DFT results

Task: estimate the PBEsol+DMFT result for Sc$_2$MnCuC in P4/mmm (remark: not the ground state).
Answer: γ$_{el}$ 58.30 mJ/(mol K²)

Q: What does PBEsol+DMFT give for Ti$_2$Ru$_5$Al$_3$ in P2/m?
A: The γ$_{el}$ is 14.91 mJ/(mol K²).

Q: What does PBEsol+DMFT give for Fe$_4$GaAl$_3$ in Pmmm?
A: The γ$_{el}$ is 48.904 mJ/(mol K²).

Q: What does PBEsol+DMFT give for Ti2GaZn3 in R-3m?
A: The γ$_{el}$ is 18.078 mJ/(mol K²).

Task: estimate the PBEsol+DMFT result for Co$_4$Pt$_3$ in I4/mmm.
Answer: γ$_{el}$ 166.11 mJ/(mol K²)

Task: estimate the PBEsol+DMFT result for Mo$_2$Si$_3$C$_5$ in R3m.
Answer: γ$_{el}$ 7.25 mJ/(mol K²)

Q: What does PBEsol+DMFT give for Co$_8$AlB$_3$ in P422?
A: The γ$_{el}$ is 117.47 mJ/(mol K²).

Q: What does PBEsol+DMFT give for the RuPt$_2$Ni$_2$Al$_5$(110) surface in P4mm (slab thickness = 4.2 Å)?
A: The γ$_{el}$ is 15.66 mJ/(mol K²).

Q: What does PBEsol+DMFT give for Ir$_3$Co in Pm$\bar{3}$m?
A: The γ$_{el}$ is 17.216 mJ/(mol K²).

Task: estimate the PBEsol+DMFT result for RuWO5 in I4mm.
Answer: γ$_{el}$ 38.647 mJ/(mol K²)

Q: What does PBEsol+DMFT give for the Y$_3$RhGa$_3$Sn$_2$(10$\bar{1}$0) surface in P$\bar{6}$2m (slab thickness = 6.2 Å)?
A: The γ$_{el}$ is 14.742 mJ/(mol K²).

Q: What does PBEsol+DMFT give for the TiAgAl$_2$(110) surface in P4mm (slab thickness = 4.2 Å)?
A: The γ$_{el}$ is 24.372 mJ/(mol K²).